According to r2SCAN, TiMo₃Al₈ (Pm) has a conventional cell volume of 186.9 Å³ and a number of atoms in the cell of 12.

According to r2SCAN+rVV10, Pd2Hg (I4/mmm) has a conventional cell volume of 98.22 Å³, a number of atoms in the cell of 6 and a volume per atom of 16.37 Å³.